DFT results

PBE predicts that baddeleyite-type HfO2 has a cell volume V of 140.0 Å³, a number of atoms in the cell of 12 and a volume per atom of 11.67 Å³.
r2SCAN gives Ag2PbO2 (C2/c) a cell volume V (20 atoms) of 353.5 Å³.
r2SCAN predicts that CsKBe2Br6 (Cm) has a cell volume V of 647.2 Å³ and a number of formula units Z of 2.
PBEsol predicts that GaAl2In2BAs6 (Cm) has a cell volume V of 542.9 Å³ and a number of atoms in the cell of 24.
GFN1-xTB (tight binding) predicts that Cu8Ga (I4/mmm) has a cell volume V of 261.5 Å³, a number of atoms in the cell of 18 and a volume per atom of 14.53 Å³.
PBEsol predicts that Ni5Mn2Sb (I4/mmm) has a cell volume V (Z = 2) of 188.2 Å³.
r2SCAN predicts that LiMgFeH7 (C2221) has a cell volume V of 272.0 Å³ and a number of formula units Z of 4.
PET-MAD-S 1.6 (machine-learned potential) predicts that K4In4Po3Te (Cm) has a cell volume V of 918.3 Å³, a number of formula units Z of 2 and a volume per atom of 38.26 Å³.
r2SCAN predicts that K3TiF7 (R-3m) has a cell volume V (hexagonal axes, Z = 3) of 560.7 Å³.
r2SCAN+U+rVV10 predicts that Rb2CaNiBr6 (Fm-3m) has a cell volume V (Z = 4) of 1239 Å³ and a volume per atom of 30.98 Å³.
r2SCAN gives Au2Ag6Sb (Immm) a cell volume V (Z = 2) of 330.0 Å³.
r2SCAN predicts that Mg2Zr2C (P-3m1) has a cell volume V (Z = 1) of 99.75 Å³.
r2SCAN+rVV10 predicts that GdSiB (P-6m2) has a cell volume V (Z = 1) of 45.90 Å³.
PBEsol gives marcasite FeTe2 a cell volume V of 122.2 Å³, a number of formula units Z of 2 and a volume per atom of 20.37 Å³.
BEEF-vdW gives Ba3Ta2Se9 (P21/c) a cell volume V of 1695 Å³ and a number of formula units Z of 4.
r2SCAN gives CaAu6Zn6 (P6/mmm) a cell volume V of 217.6 Å³ and a number of formula units Z of 1.